- Ga₄NAs₂Sb (I4̄2m), at a pressure of 0.5 GPa: WC calculated Eg 0.2 eV
- Rb2Na2MgZn3As4 (Fmm2), at 1.5 GPa: DFT (r2SCAN) softest optical mode frequency at q = 0 (negative if unstable) 74.25 cm-1
- Sr₃IO₇ (Cm): r2SCAN shifted to the HSE06 gap refractive index at 589 nm at 22° to the c axis 1.81, index of refraction along b at a wavelength of 589 nm 1.84, refractive index at 589 nm in a direction 55° from the a axis 1.89
- LaRu (Pnma): DFT (r2SCAN) σ_abs/V for a small spherical nanoparticle in water at λ = 400–700 nm 11 μm²/μm³, σ_abs/V for a small spherical nanoparticle in water at λ = 700–1350 nm 3.6 μm²/μm³
- HoIrSi₃ (I4mm): DFT (r2SCAN) Drude plasma energy ħΩ_p 4.20 eV, vF,rms 6.84 ×10⁵ m/s, resistivity–mean free path product (ρλ) 20.1 ×10⁻¹⁶ Ω m², smallest principal plasma frequency 4.19 eV, maximum plasma frequency 4.20 eV, resistivity × MFP along the best axis 18.5 ×10⁻¹⁶ Ω m²
- Sr6Pd2PtN (P21/c): DFT (r2SCAN) per-atom electron population of the occupied Pd(4d) states 9.8, band center ε_4d − EF of occupied Pd states -2.55 eV, per-atom electron population of the occupied Pt(5d) states 9.6, band center ε_5d − EF of occupied Pt states -2.77 eV, per-atom electron population of the occupied N(2p) states 4.8, band center ε_2p − EF of occupied N states -1.83 eV
- Ti₂SnPtS₈ (P2/m): r2SCAN+D3(BJ) formation energy from the elements -1.0 eV atom⁻¹
- La₂CoFeO₆ (Fm3̄m): r2SCAN+U per-atom electron population of the occupied Fe(3d) states 5.6, DOS-weighted average of E − E_VBM over occupied Fe 3d states -5.50 eV, per-atom electron population of the occupied O(2p) states 5.0, DOS-weighted average of E − E_VBM over occupied O 2p states -2.60 eV
- β-iron(II) molybdate: hybrid DFT (HSE06) calculated Eg 2.3 eV
- orthorhombic Te₂SO₇(010) on a tetragonal SnO₂(101) substrate, coincidence cell 2: r2SCAN+rVV10 work of separation W_sep 0.364 J m-2, d_min (film–substrate) 2.29 Å, interfacial dipole shift -1.18 eV
- CsTmZnTe3 (Cmcm), Zn vacancy, in the growth that favours it most: r2SCAN+rVV10 with HSE06 band edges (remark: further charges may be stable) defect formation energy at mid-gap 0.07 eV
- Ag₂SnSiS₄ (Pmn2₁): DFT (r2SCAN) formation energy from the elements -0.5 eV atom⁻¹
- Al2CS (I-42d), at 600 K: DFT (r2SCAN) percentage ratio of third-order to harmonic forces under classical thermal sampling 20, % of heat-carrying phonon scattering from 4ph processes 10, off-diagonal contribution to lattice thermal conductivity in percent 1
- Cs₂H₂SiP₄O₁₄ (P1̄): DFT (r2SCAN) C11 61.2 GPa, C12 19.1 GPa, C13 14.0 GPa, C22 61.2 GPa, C23 12.9 GPa, C33 38.4 GPa
- ScRhGa (Pnma): DFT (r2SCAN) optical reflectivity R at 450 nm 51 %, optical reflectivity R at 550 nm 51 %, optical reflectivity R at 633 nm 51 %, optical reflectivity R at 650 nm 52 %
- D019 WCo₃ (P6₃/mmc): r2SCAN with spin–orbit coupling m_orb(Co) for M ∥ [210] 0.052 μB, Co orbital moment for magnetization along the b axis 0.054 μB